Simulation summary

When AuIrLa3 (No. 62) is calculated with r²SCAN, the unit cell volume (Z = 4) is 593.8 Å³.
When Ge is calculated with Tersoff (force field), the unit cell volume (8 atoms) is 181.0 Å³.